Compound & Symmetry & System & Method & Remark & Result \\
\hline
CdIn2GeO6 & R-3 & - & PET-MAD-S 1.6 (machine-learned potential) & - & elastic stiffness constant C44 58.25 GPa; ν (Hill average) 0.293; polycrystalline longitudinal sound velocity 5.987 km/s; transverse elastic wave velocity in the polycrystal 3.240 km/s; Debye temperature derived from elastic moduli 469.2 K \\
amorphous Si66Zr19La15 oxynitride with 31% N & - & - & r2SCAN+rVV10 & a learned potential made the glass & mean Born effective charge (BEC) on lanthanum atoms 4.12 e; mean Born effective charge (BEC) on nitrogen atoms -2.46 e; mean Born effective charge (BEC) on oxygen atoms -2.09 e; mean Born effective charge (BEC) on silicon atoms 3.30 e; mean Born effective charge (BEC) on zirconium atoms 4.63 e \\
Sc4HfAg3(100) surface & P4/mmm & HfAg2 (out of HfAg3) termination above 4 Sc & r²SCAN & - & workfunction 3.69 eV \\
Al5C3N & P63mc & - & HSE06 + SOC & - & conductivity-to-relaxation-time ratio (undoped, a direction, 900 K) 0.0010 ×10¹⁸ per Ω m s \\
LaRhIr & Imma & - & r²SCAN & - & intensity reflection coefficient at 450 nm 53 %; intensity reflection coefficient at 550 nm 61 %; intensity reflection coefficient at 633 nm 68 %; intensity reflection coefficient at 650 nm 68 % \\
LiPbUS4 & Imma & - & r²SCAN & - & zz component of the Li electric-field-gradient tensor in its principal axis system -0.096 ×10²¹ V/m²; asymmetry parameter η of the Li EFG tensor 0.35; size of the Li NMR quadrupolar coupling CQ 0.092 MHz; Li NQR frequency ν_NQR (highest line) 0.047 MHz; zz component of the Pb electric-field-gradient tensor in its principal axis system -14.5 ×10²¹ V/m²; asymmetry parameter η of the Pb EFG tensor 0.21 \\
TiV2C(001) surface & P4/nmm & - & r²SCAN & - & specific surface energy 2.23 J/m2 \\
Fe2CoNi & Cm & neutral Fe-on-Ni antisite defect, 36-atom supercell, referenced to the pure elements & PET-OMat-S (machine-learned potential) & - & formation enthalpy 0.04 eV \\
RhNiZn2 & P4/mmm & - & HSE & - & heat of formation -0.44 eV atom⁻¹ \\
Ag7Ga5 & C2/m & - & r²SCAN & - & interband contribution to ε2 at 3 eV 9.1; interband contribution to ε2 at 5 eV 3.5 \\
Sc6SiSe5 & C2/m & - & r²SCAN & - & free-carrier plasma frequency 3.58 eV; Fermi velocity vF (rms) 4.44 ×10⁵ m/s; ρλ 18.1 ×10⁻¹⁶ Ω m²; smallest intraband plasma frequency 3.26 eV; largest principal value of ωp 3.87 eV; best-axis ρλ 16.1 ×10⁻¹⁶ Ω m² \\
LaMnCo2 & R-3m & - & r²SCAN & - & zz component of the La electric-field-gradient tensor in its principal axis system -13.7 ×10²¹ V/m²; asymmetry parameter η of the La EFG tensor 0.00; size of the La NMR quadrupolar coupling CQ 68.3 MHz; La NQR frequency ν_NQR (highest line) 14.6 MHz; zz component of the Mn electric-field-gradient tensor in its principal axis system 10.3 ×10²¹ V/m²; asymmetry parameter η of the Mn EFG tensor 0.00 \\
ordered CdTe0.2S0.8 & R3m & - & r2SCAN+rVV10 & without LO-TO splitting & highest phonon wavenumber at q = 0 (without LO–TO splitting) 296 cm-1 \\
VWCrRh9 & R3m & - & r²SCAN & - & total DOS at the Fermi energy calculated with SOC 0.72 per eV per atom; cohesive energy per atom with spin-orbit coupling (SOC) 5.52 eV atom⁻¹ \\
Y2PdPt9 & P4/mmm & - & r²SCAN & - & interband contribution to ε2 at 0.5 eV 93; interband contribution to ε2 at 0.75 eV 60; interband contribution to ε2 at 1 eV 42; interband contribution to ε2 at 1.25 eV 39; interband contribution to ε2 at 1.5 eV 29; interband contribution to ε2 at 2 eV 21 \\
Mn2CuGe & P4/mmm & - & r²SCAN & - & shear elastic modulus 62.5 GPa; elastic modulus 155 GPa; lateral contraction ratio ν 0.24; ρ_calc 7.46 g cm⁻³; bulk modulus (K) 101 GPa; universal elastic anisotropy (AU) 0.45 \\
ordered Mg2Sn0.5Si0.5 & R-3m & - & HSE & - & computed minimum direct band gap 1.02 eV; computed fundamental gap including spin–orbit effects 0.12 eV; computed minimum direct band gap with spin-orbit coupling 0.88 eV \\
BaLa2Nb2O9 & I4/mmm & - & LAK & - & computed minimum vertical band gap 2.418 eV \\
Y2Si2O7 (yttrium disilicate) & Fd-3m & - & GGA-PBEsol & - & computed bandgap 4.92 eV \\
Fe2Rh6Pd & C2/m & - & r²SCAN & - & mean Fe Bader volume 10.1 Å3; mean Rh Bader volume 14.6 Å3; mean Pd Bader volume 14.7 Å3 \\
Sr2Os4GeP3 & Amm2 & - & GGA-PBEsol & - & average DOS within approximately ±0.2 eV of the Fermi level 0.382 states/eV per atom \\
NaCuMnSe2 & Cm & +1.6% biaxial strain in the (001) plane & HSE & - & computed bandgap 1.79 eV \\
La5RuZn2 & Pbam & - & r²SCAN & - & zz component of the Ru electric-field-gradient tensor in its principal axis system 16.2 ×10²¹ V/m²; asymmetry parameter η of the Ru EFG tensor 0.53; size of the Ru NMR quadrupolar coupling CQ 181 MHz; Ru NQR frequency ν_NQR (highest line) 51.6 MHz; zz component of the Zn electric-field-gradient tensor in its principal axis system 3.57 ×10²¹ V/m²; asymmetry parameter η of the Zn EFG tensor 0.27 \\
CaFeB & P4/nmm & - & r2SCAN+rVV10 & - & position of the reflectivity dip 570 nm; minimum reflectance of the dip 34 % \\
α-cuprous aluminum tetrachloride & - & Cl-site O & r2SCAN with HSE06 band edges & - & (+/0) charge transition level above the VBM 0.43 eV; (+/0) charge transition level below the CBM 4.06 eV; (0/-) charge transition level above the VBM 1.82 eV; (0/-) charge transition level below the CBM 2.67 eV \\
Li2C2 (lithium carbide) & Immm & - & r²SCAN & - & zz component of the Li electric-field-gradient tensor in its principal axis system 0.065 ×10²¹ V/m²; asymmetry parameter η of the Li EFG tensor 0.04; size of the Li NMR quadrupolar coupling CQ 0.063 MHz; Li NQR frequency ν_NQR (highest line) 0.031 MHz; zz component of the C electric-field-gradient tensor in its principal axis system -6.80 ×10²¹ V/m²; asymmetry parameter η of the C EFG tensor 0.02 \\
Sb2SeS2 & C2/m & - & r2SCAN + SOC & The undoped crystal's own electrons and holes change the coefficient by 10 μV/K or more up to 10¹⁸ per cm³ at 900 K, and the second set's often at heavier doping and lower temperature too. Those values hang on the gap, and on giving electrons and holes the same relaxation time. r2SCAN usually makes a gap too narrow. HSE06 gives these bands a gap of 1.36 eV & undoped electrical conductivity over relaxation time along the best-conducting direction at 600 K 0.00037 ×10¹⁸ per Ω m s; undoped electrical conductivity over relaxation time along the best-conducting direction at 900 K 0.023 ×10¹⁸ per Ω m s; electrical conductivity divided by relaxation time (undoped, second-best conducting axis, 600 K) 0.00027 ×10¹⁸ per Ω m s; electrical conductivity divided by relaxation time (undoped, second-best conducting axis, 900 K) 0.014 ×10¹⁸ per Ω m s; intrinsic conductivity per relaxation time σ/τ at 600 K along the least conductive axis 0.00015 ×10¹⁸ per Ω m s; intrinsic conductivity per relaxation time σ/τ at 900 K along the least conductive axis 0.0082 ×10¹⁸ per Ω m s \\
Li3Sc2PuSe6 & C2/m & - & r2SCAN shifted to the HSE06 gap & - & refractive index at 589 nm nearly normal to the ab plane 2.54; real part of the refractive index at 589 nm with the electric field 13° off the a axis 2.86; refractive index at 589 nm in a direction 13° from the b axis 2.87 \\
SnVS2 & R-3m & - & r2SCAN + SOC & - & orbital moment μL of V for spins parallel to the a axis -0.031 Bohr magnetons \\
L10 VRh & - & sheared by +2.25% between the [110] and [001] axes & HSE & - & average DOS within approximately ±0.2 eV of the Fermi level 0.773 states/eV per atom; average Fermi velocity 5.983 10⁵ m/s; E(ε) − E(0) 2.858 meV atom⁻¹; shear stress τ 2.876 GPa \\
CaLaPuO6 & P-31c & - & r2SCAN+U & - & Pu-site μ_spin magnitude (incl. SOC) 1.14 Bohr magnetons \\
Sn3W(PO4)6 & R3 & T = 300 K & r²SCAN & - & frequency ω at which the normalized cumulative κL reaches 50% 52 cm-1 \\